DFT results

crystal & space group & method & result \\
\hline
LiCrO₃F & C2/m & r2SCAN meta-GGA & first-neighbor distance r(Cr–O) 1.59 Å; first-neighbor distance r(Cr–F) 1.73 Å; first-neighbor distance r(Li–O) 1.94 Å \\
Rb₂F₃ & Cmc2₁ & r2SCAN meta-GGA & smallest fluorine–fluorine separation d_min 2.02 Å; first-neighbor distance r(Rb–F) 2.77 Å \\
TiTaCu₂Ge₄ & P4mm & r2SCAN meta-GGA & first-neighbor distance r(Cu–Ge) 2.46 Å; smallest germanium–germanium separation d_min 2.59 Å; first-neighbor distance r(Ti–Ge) 2.69 Å; first-neighbor distance r(Ta–Ge) 2.71 Å \\
AuTa2Se6 & C2/m & r2SCAN+rVV10 & first-neighbor distance r(Au–Se) 2.52 Å; first-neighbor distance r(Ta–Se) 2.61 Å \\
MoCr₂Ge & Ama2 & r2SCAN meta-GGA & smallest chromium–chromium separation d_min 2.37 Å; first-neighbor distance r(Mo–Cr) 2.38 Å; first-neighbor distance r(Cr–Ge) 2.63 Å \\
ScMgCu₁₀ & Pmmm & r2SCAN meta-GGA & smallest copper–copper separation d_min 2.39 Å; first-neighbor distance r(Mg–Cu) 2.76 Å; first-neighbor distance r(Sc–Cu) 2.80 Å \\
Au₃Al₂ & Pnma & r2SCAN meta-GGA & first-neighbor distance r(Au–Al) 2.58 Å \\
TlFeHfS₃ & Cmcm & r2SCAN meta-GGA & first-neighbor distance r(Fe–S) 2.29 Å; first-neighbor distance r(Hf–S) 2.58 Å; first-neighbor distance r(Tl–S) 3.20 Å \\